First-principles data

When the 189Os Mössbauer spectrum of LiY2Os (space group Fm-3m) is calculated with r²SCAN, the osmium isomer shift δIS (rel. to Ir-189 source) is -1.61 mm/s and the Os quadrupole coupling constant is 0.00 mm/s.